Computed values

According to HSE, ScHf2Rh3 (P4/mmm) has a cell volume (Z = 1) of 102.2 Å³.
According to MS-B86bl, Sc6RuTeSe (P-6) has a unit cell volume (9 atoms) of 193.2 Å³.
According to r2SCAN+SOC, CdZnSSe (R3m) has a volume of the conventional unit cell (hexagonal axes) of 288.1 Å³, a number of formula units Z of 3 and a volume per atom of 24.01 Å³.
At the HSE06+D3 level, CO2 (Pbcn) (remark: doubtful: two programs disagree under rVV10) shows a cell volume V of 185.5 Å³ and a number of formula units Z of 4.
According to r²SCAN, V3ReOs4Si (R-3) has a unit-cell volume (hexagonal axes) of 726.8 Å³, a number of atoms in the cell of 54 and a volume per atom of 13.46 Å³.
At the rev-vdW-DF2 level, ordered GeTe0.5Se0.5 (R3m) shows a unit cell volume (hexagonal axes) of 304.2 Å³, a number of atoms in the cell of 12 and a volume per atom of 25.35 Å³.
According to r2SCAN+rVV10, Cs2PtI6 (Fm-3m) has a volume of the conventional unit cell (36 atoms) of 1454 Å³ and a volume per atom of 40.39 Å³.
At the r²SCAN level, NbW3 (Fm-3m) shows a cell volume V of 261.0 Å³ and a number of atoms in the cell of 16.
At the PET-OMAD-S (machine-learned potential) level, RbNaAuBi (Ama2) shows a unit cell volume (Z = 4) of 522.4 Å³ and a volume per atom of 32.65 Å³.
According to LDA, HfZrS2Se2 (P3m1) has a unit cell volume of 133.0 Å³ and a number of formula units Z of 1.
At the SevenNet-l3i5 (machine-learned potential) level, LiMg14MnO16 (P4/mmm) shows a cell volume of 308.2 Å³ and a number of formula units Z of 1.
According to HSE, Cr4AuGeC2 (P-6m2) has a unit cell volume (Z = 1) of 88.89 Å³.